{"formula": "NiRhPd", "sg": "Cm", "xc": "r2SCAN", "energy above hull [meV/atom]": 49, "cohesive energy [eV/atom]": 4.69, "states at Fermi level [per eV per atom]": 1.04, "unenhanced Sommerfeld coefficient [mJ/(mol K²)]": 7.32, "density [g/cm³]": 11.17}